Mg8Au2In3 [Cmmm] by r²SCAN => unscreened free-electron (Drude) plasma energy 5.32 eV, lowest unscreened intraband plasma energy over electric-field directions 4.78 eV, energy of the lowest-lying plasmon 10.42 eV, plasmonic figure of merit −ε′/ε″ at 633 nm 0.99, solar absorptance αs (opaque) 26 %, daylight transmittance of a 10 nm film 26 %
ThCd2 [P6/mmm] by r²SCAN => unscreened free-electron (Drude) plasma energy 5.14 eV, lowest unscreened intraband plasma energy over electric-field directions 3.45 eV, energy of the lowest-lying plasmon 12.66 eV, plasmonic figure of merit −ε′/ε″ at 633 nm 0.46, solar absorptance αs (opaque) 33 %, daylight transmittance of a 10 nm film 19 %
Sc6Rh5In [Immm] by r²SCAN => unscreened free-electron (Drude) plasma energy 3.78 eV, lowest unscreened intraband plasma energy over electric-field directions 3.39 eV, energy of the lowest-lying plasmon 12.55 eV, plasmonic figure of merit −ε′/ε″ at 633 nm 0.44, solar absorptance αs (opaque) 40 %, daylight transmittance of a 10 nm film 51 %
Sc3IrAl3Si2 [P-62m] by r²SCAN => unscreened free-electron (Drude) plasma energy 2.85 eV, lowest unscreened intraband plasma energy over electric-field directions 2.79 eV, energy of the lowest-lying plasmon 16.74 eV, solar absorptance αs (opaque) 51 %, daylight transmittance of a 10 nm film 22 %, spectral width of the indefinite-permittivity range 0.00 eV
Y3RhPt2ZnIn2 [Amm2] by r²SCAN => unscreened free-electron (Drude) plasma energy 3.74 eV, lowest unscreened intraband plasma energy over electric-field directions 3.16 eV, energy of the lowest-lying plasmon 13.15 eV, plasmonic figure of merit −ε′/ε″ at 633 nm 0.05, solar absorptance αs (opaque) 42 %, daylight transmittance of a 10 nm film 33 %
Hf5AlPb2 [I4/mcm] by r²SCAN => unscreened free-electron (Drude) plasma energy 2.35 eV, lowest unscreened intraband plasma energy over electric-field directions 1.89 eV, energy of the lowest-lying plasmon 16.15 eV, solar absorptance αs (opaque) 48 %, daylight transmittance of a 10 nm film 31 %, spectral width of the indefinite-permittivity range 0.00 eV
La2Pt6Sb [C2/m] by r²SCAN => unscreened free-electron (Drude) plasma energy 3.27 eV, lowest unscreened intraband plasma energy over electric-field directions 2.93 eV, energy of the lowest-lying plasmon 12.43 eV, plasmonic figure of merit −ε′/ε″ at 633 nm 0.07, solar absorptance αs (opaque) 43 %, daylight transmittance of a 10 nm film 26 %
Cu6TiGeSe8 [F-43m] by r²SCAN => unscreened free-electron (Drude) plasma energy 1.69 eV, energy of the lowest-lying plasmon 1.07 eV, spectral width of the transmission window above the plasmon 0.00 eV, solar absorptance αs (opaque) 65 %, daylight transmittance of a 10 nm film 43 %, average interband ε₂ between 800 and 2500 nm 8.3